- monoclinic La2LuAlO6 (C2/m): LDA unit cell volume 245.6 Å³, number of formula units Z 2
- CsCo2F7 (P4/mbm): r²SCAN conventional cell volume (Z = 2) 295.4 Å³
- monoclinic Cu2SiSe3 (Cc): PET-OMat-S (machine-learned potential) unit cell volume (24 atoms) 510.8 Å³, volume per atom 21.28 Å³
- triclinic CuFePt2F12 (P-1): PET-OMat-S (machine-learned potential) volume of the unit cell 216.4 Å³, number of formula units Z 1
- tetragonal WNi14Zn (P4/mmm): r²SCAN volume of the conventional unit cell (16 atoms) 174.7 Å³
- L12 Ni3Fe (Pm-3m): PBEsol unit cell volume 42.44 Å³, number of atoms in the cell 4
- Ta3N5 (Cmcm): PBE volume of the conventional unit cell (32 atoms) 416.7 Å³
- trigonal Ca2Pd6Sn (P-3m1): r²SCAN volume of the unit cell 170.6 Å³, number of atoms in the cell 9
- rhombohedral CsBiTe2 (R3m): PBEsol unit cell volume (hexagonal axes, Z = 3) 477.3 Å³, volume per atom 39.77 Å³
- orthorhombic Cu2WO4 (Fmm2): HSE06 conventional cell volume (28 atoms) 373.0 Å³
- orthorhombic Sr2Cu3O5 (Immm): MACE-MPA-0 (machine-learned potential) unit-cell volume (Z = 2) 254.8 Å³
- tetragonal ZnV2O4 (I41/amd): SevenNet-l3i5 (machine-learned potential) unit-cell volume (Z = 4) 313.4 Å³